DFT results

Compound  Space group  Method  Result
orthorhombic cobalt aluminum silicide (Co2AlSi2)  Cmcm, No. 63  DFT (r2SCAN)  unit cell volume (Z = 4) 241.6 Å³; volume per atom 12.08 Å³
hexagonal potassium lanthanum oxide (KLaO2)  P63/mmc, No. 194  DFT (r2SCAN)  unit cell volume 149.0 Å³; number of atoms in the cell 8
Heusler TiCo2Sn  -  DFT (PBEsol)  unit cell volume 216.7 Å³; number of formula units Z 4
half-Heusler HfPtGe  -  PET-OMAD-S (machine-learned potential)  unit cell volume (12 atoms) 227.6 Å³
hexagonal intermetallic CaAuBi  P63/mmc, No. 194  PET-OMAD-S (machine-learned potential)  unit cell volume 158.9 Å³; number of formula units Z 2
LiBeZrAu  F-43m  AM05+SOC  unit cell volume 239.3 Å³; number of atoms in the cell 16
hexagonal Zr4GeCdC2  P-6m2, No. 187  PET-MAD-S 1.6 (machine-learned potential)  unit cell volume 139.7 Å³; number of atoms in the cell 8
rhombohedral indium gallium antimonide (InGa4Sb5)  R3m, No. 160  PET-OMAD-S+D3(BJ) (machine-learned potential)  unit cell volume (hexagonal axes) 858.9 Å³; number of atoms in the cell 30
Ga3Al2As3P2  Cm  DFT-LDA  unit cell volume 425.0 Å³; number of atoms in the cell 20
trigonal LaSbSiO6  P312, No. 149  DFT (r2SCAN)  unit cell volume (Z = 1) 113.8 Å³
monoclinic hafnium tin selenide (HfSnSe4)  P2/m, No. 10  HSE06+D3(BJ)  unit cell volume 146.6 Å³; number of atoms in the cell 6
MgCuVO4  Cmcm  MS0  unit cell volume (Z = 4) 308.4 Å³; volume per atom 11.01 Å³
Gd2S3-type Y2O3  -  DFT (r2SCAN)  unit cell volume 256.2 Å³; number of atoms in the cell 20; volume per atom 12.81 Å³
hexagonal molybdenum rhenium carbide (Mo2ReC3)  P-62m, No. 189  DFT (r2SCAN)  unit cell volume 61.14 Å³; number of atoms in the cell 6
orthorhombic Zn3CdSSe2Te  Ima2, No. 46  DFT (r2SCAN)  unit cell volume (32 atoms) 792.9 Å³; volume per atom 24.78 Å³
AlBO3  Pbca  DFT (r2SCAN)  unit cell volume (Z = 16) 618.4 Å³